Calculated properties

When Sr2Pt3AuGa4 (P-4m2) is calculated with r²SCAN, the elastic constant (C11) is 137 GPa, the elastic constant (C12) is 64.1 GPa, the elastic constant (C13) is 93.2 GPa, the elastic constant (C33) is 129 GPa, the elastic constant (C44) is 29.9 GPa and the elastic constant (C66) is 9.3 GPa.